DFT results

At the r²SCAN+rVV10 level, the (001) surface of KLaZn2Sb2O in P4/nmm shows a surface energy σ of 0.20 J m-2. At the GGA-PBEsol level, intermetallic NiPdCu2 in P4/mmm shows an enthalpy of formation of -0.01 eV/atom. According to r²SCAN with HSE06 band edges, the titanium vacancy in Ba2HfTiO6 (barium hafnium titanium oxide) in P4mm (growth conditions giving the lowest defect formation energy) (remark: further charges may be stable) has a formation energy at the VBM for charge state +2 of 4.33 eV, a formation energy at the VBM for charge state +1 of 4.63 eV, a formation energy at the VBM for charge state 0 of 5.55 eV, a formation energy at the VBM for charge state -1 of 7.16 eV, a formation energy at the VBM for charge state -2 of 8.99 eV and a formation energy at the VBM for charge state -4 of 10.77 eV. According to r²SCAN, intermetallic RbGa7 in R-3m has a compression modulus of 46 GPa. At the AFQMC on the volume (with the RPA's size correction) level, KNaZn3O4 (potassium sodium zinc oxide) in Cm shows a B_AFQMC of 85.9 GPa, an AFQMC equilibrium volume of 13.49 A^3/atom and an AFQMC volume correction of 1.0 %. At the r²SCAN level, ZrRhP (zirconium rhodium phosphide) in P2_1/m shows a DOS at the Fermi level of 0.28 per eV per atom. According to r²SCAN, Ca2SnSe3 (calcium tin selenide) in C2/m has a cell volume per atom of 26.9 A^3/atom. At the r²SCAN+SOC level, Sr2ThLi2Se5 (strontium thorium lithium selenide) in C2/m (lattice fixed to that of Sr2ThLi2S5) shows a calculated direct gap Eg,dir of 1.643 eV.